{"compound": "B31 NiSi", "method": "PBEsol", "conventional cell volume (8 atoms) [Å³]": 94.60}